Simulation summary

rhombohedral Mg2ScCr3S8 [R-3m, #166] by DFT (r2SCAN) -> energy above the hull (EAH) 21 meV/atom, crystal binding energy relative to isolated atoms 4.40 eV atom⁻¹, density 3.07 g/cm3
rhombohedral CsRb3Hg4Br12 [R32, #155] by r2SCAN+rVV10 -> energy above the hull (EAH) 142 meV/atom, crystal binding energy relative to isolated atoms 2.22 eV atom⁻¹, density 3.85 g/cm3, formation energy per atom including spin-orbit coupling -1.021 eV atom⁻¹